Calculated properties

* full-Heusler Co2FeGe, +0.8% uniaxial strain along [111]: HSE06 lowest optical phonon frequency at Γ (imaginary shown as negative) 197.5 cm^-1
* NiRu4Zr5 (P4/mmm, No. 123): MACE-MPA-0 (machine-learned potential) lowest optical phonon frequency at Γ (imaginary shown as negative) 43.75 cm^-1
* Ga3Hf2Ir3Mg3Ti (Imm2, No. 44), +1.2% biaxial strain in the (001) plane: r2SCAN lowest optical phonon frequency at Γ (imaginary shown as negative) 62.86 cm^-1, average high-frequency dielectric constant 18.18, mean long-wavelength refractive index 4.263
* famatinite-type AsCu3Se4, +1.5% shear strain between [110] and [001]: PET-MAD-S 1.6 (machine-learned potential) lowest optical phonon frequency at Γ (imaginary shown as negative) 62.72 cm^-1
* γ′-Ni3Al (Pm-3m), +3.6% biaxial strain in the (110) plane, other dimensions held: HISS lowest optical phonon frequency at Γ (imaginary shown as negative) 190.8 cm^-1
* Ba2Ge5Pd2Si (Amm2, No. 38), +2.4% shear strain between [010] and [100]: r2SCAN lowest optical phonon frequency at Γ (imaginary shown as negative) 79.81 cm^-1
* HgMg2Se5Zn2 (I-4m2, No. 119), at 1.5 GPa: r2SCAN lowest optical phonon frequency at Γ (imaginary shown as negative) 23.54 cm^-1, average high-frequency dielectric constant 6.028, mean long-wavelength refractive index 2.455
* Al4Ru5W (P4/mmm, No. 123): HSE06 lowest optical phonon frequency at Γ (imaginary shown as negative) 71.10 cm^-1